Calculated properties

[DFT (r2SCAN)] Li5Cu2Si2 in P-3m1: net magnetic moment = 0.00 μB/formula unit
[DFT (r2SCAN)] Y2SiIBr in P3m1: net magnetic moment = 0.00 μB/formula unit
[DFT (r2SCAN)] NiPtGa2 in Fm-3m, cubic: net magnetic moment = 0.00 μB/formula unit
[r2SCAN+U+rVV10] Fe2OsBr8 in C2/m, monoclinic: net magnetic moment = 6.00 μB/formula unit
[DFT (PBE)] SrCaPb in Pnma, orthorhombic: net magnetic moment = 0.00 μB/formula unit
[rVV10] NiGa2O4 in P-3m1 (remark: another spin order may be lower): net magnetic moment = 1.94 μB/formula unit
[DFT (r2SCAN)] CsCrN2 in Fd-3m: net magnetic moment = 0.99 μB/formula unit
[r2SCAN+rVV10] wurtz-stannite Ag2CdSnS4: net magnetic moment = 0.00 μB/formula unit
[hybrid DFT (HSE06)] Co3Ni3Cu in Cm, monoclinic (remark: another spin order may be lower): net magnetic moment = 8.69 μB/formula unit
[DFT (PBE)] MnCo7 in P4/mmm, tetragonal (remark: another spin order may be lower): net magnetic moment = 15.37 μB/formula unit
[r2SCAN+rVV10] Ca4SnAs4 in P21: net magnetic moment = 0.00 μB/formula unit
[DFT (r2SCAN)] Sc2CrCo3 in P63/mmc, hexagonal: net magnetic moment = 3.44 μB/formula unit
[DFT (r2SCAN)] CoPd5In9 in P31m, trigonal: net magnetic moment = 0.00 μB/formula unit
[r2SCAN+rVV10] BaCaO2 in R-3m, rhombohedral: net magnetic moment = 0.00 μB/formula unit
[DFT (PBE)] RbCuMnN2 in P-4m2, tetragonal (remark: another spin order may be lower): net magnetic moment = 3.0 μB/formula unit
[r2SCAN+rVV10] Al2TeS2 in Imm2: net magnetic moment = 0.00 μB/formula unit
[HSE12s] Na2Fe2OSe2 in I4/mmm, tetragonal (remark: other calculations of this phase find no net moment): net magnetic moment = 8.00 μB/formula unit
[DFT (r2SCAN)] Pb2GaNbO6 in Amm2, orthorhombic: net magnetic moment = 0.00 μB/formula unit
[DFT (r2SCAN)] HfZr3V8 in R3m: net magnetic moment = 3.25 μB/formula unit
[RPBE] C15 YFe2 in Fd-3m: net magnetic moment = 3.31 μB/formula unit
[r2SCAN+rVV10] Ba(IO3)2 in P-3: net magnetic moment = 0.00 μB/formula unit
[r2SCAN+rVV10] BaAl2As2 in P63/mmc, hexagonal: net magnetic moment = 0.00 μB/formula unit
[r2SCAN+rVV10] Rh3TiTe6 in C2/m (remark: the magnetic order is undecided): net magnetic moment = 1.38 μB/formula unit
[DFT (r2SCAN)] Sr4NiAg in Pmc21, orthorhombic: net magnetic moment = 0.00 μB/formula unit